Simulation summary

## MnZrI₆ (manganese zirconium iodide) (space group #163)
r²SCAN+rVV10 results
magnetic moment: 0.00 μB per formula unit

## YZrSb (space group I4/mmm)
r²SCAN+rVV10 results
remark: the magnetic order is undecided
magnetic moment: 0.34 μB per formula unit

## Cu₆NbO₈ (copper niobium oxide) (space group #97)
r²SCAN results
magnetic moment: 0.00 μB per formula unit

## CaGdNi₈B₂ (calcium gadolinium nickel boride) (space group #191)
PBE+U results
remark: another spin order may be lower
magnetic moment: 7.16 μB per formula unit

## Li-Au-Zn compound Li₂AuZn (space group #216)
r²SCAN results
magnetic moment: 0.00 μB per formula unit

## PbSc2O2 (space group I4/mmm)
r²SCAN results
magnetic moment: 0.00 μB per formula unit

## YOCl (yttrium oxide chloride) (space group #59)
HSE06+D3 results
magnetic moment: 0.00 μB per formula unit

## Pd₅Se₈ (palladium selenide) (space group #216)
r²SCAN+rVV10 results
magnetic moment: 0.00 μB per formula unit

## VCr₄SiC (space group #36)
PBE results
magnetic moment: 0.00 μB per formula unit

## Mn3O4 (space group Fdd2)
LAK results
magnetic moment: 0.00 μB per formula unit

## Cu₁₆Zn₇SnSi₈Te₁₆S₁₆ (space group #3)
r²SCANh results
magnetic moment: 0.00 μB per formula unit

## K₂UI₂Br₄ (space group #12)
r²SCAN+U results
magnetic moment: 0.00 μB per formula unit

## KSn₃As₃ (potassium tin arsenide) (space group #62)
r²SCAN+rVV10 results
magnetic moment: 0.00 μB per formula unit

## TlErS2 (space group R-3m)
r²SCAN+rVV10 results
remark: 4f moments left out
magnetic moment: 0.00 μB per formula unit

## Na-Ba-Pb compound Na₂BaPb (space group #216)
BEEF-vdW results
magnetic moment: 0.00 μB per formula unit

## SrCo₂Ge₂ (strontium cobalt germanide) (space group #139)
r²SCAN results
magnetic moment: 0.00 μB per formula unit